r2SCAN run on hexagonal InAu2La (P6_3/mmc) finished: width of the photon-energy range with hyperbolic dispersion = 0.00 eV, average imaginary part of the interband relative permittivity (800–2500 nm) = 33